Measured properties

By experiment, one obtains for YbNi2B2C (approximate, heavy fermion, before low-temperature upturn) a Sommerfeld coefficient of 200 mJ/(mol K²). Measurements on HfMoNbTiZr (as-cast, arc-melted) yield a Sommerfeld coefficient of 29 mJ/(mol K²). By experiment, one obtains for Ni a Sommerfeld coefficient of 7.1 mJ/(mol K²). Measurements on Tl yield a Sommerfeld coefficient of 1.5 mJ/(mol K²). Measurements on HfN (nearly stoichiometric composition) yield a Sommerfeld coefficient of 2.7 mJ/(mol K²). Measurements on Eu0.96Fe4Sb12 (filled skutterudite) yield a Sommerfeld coefficient of 85 mJ/(mol K²). By experiment, one obtains for Sc a Sommerfeld coefficient of 10 mJ/(mol K²). Measurements on CeSb (in 10 T magnetic field, from 2-5 K data) yield a Sommerfeld coefficient of 13 mJ/(mol K²). By experiment, one obtains for PbMo6S8 (Chevrel phase, approximate, normal state) a Sommerfeld coefficient of 105 mJ/(mol K²). By experiment, one obtains for PrV2Al20 (approximate, heavy-fermion state just above Tc) a Sommerfeld coefficient of 897 mJ/(mol K²). By experiment, one obtains for Co a Sommerfeld coefficient of 5 mJ/(mol K²). By experiment, one obtains for Mg a Sommerfeld coefficient of 1.4 mJ/(mol K²). Measurements on CeRu2Si2 (low-temperature C/T, heavy-electron) yield a Sommerfeld coefficient of 350 mJ/(mol K²). By experiment, one obtains for NpSn3 (antiferromagnetically ordered state) a Sommerfeld coefficient of 88 mJ/(mol K²). Measurements on Ca (Fm-3m, fcc) yield a Sommerfeld coefficient of 2.9 mJ/(mol K²). By experiment, one obtains for UPt2Ge2 (P4/nmm, CaBe2Ge2 type) a Sommerfeld coefficient of 14 mJ/(mol K²). By experiment, one obtains for La7Ni3 (hexagonal) a Sommerfeld coefficient of 44 mJ/(mol K²). By experiment, one obtains for Ga a Sommerfeld coefficient of 0.6 mJ/(mol K²). By experiment, one obtains for Cu (1.8 to 4.2 K) a Sommerfeld coefficient of 0.75 mJ/(mol K²). Measurements on CePt4Ge10.5Sb1.5 (Im-3, skutterudite) yield a Sommerfeld coefficient of 1730 mJ/(mol K²). Measurements on CeRhIn5 (P4/mmm, HoCoGa5 type) yield a Sommerfeld coefficient of 200 mJ/(mol K²). Measurements on Ag (low temperature) yield a Sommerfeld coefficient of 0.67 mJ/(mol K²).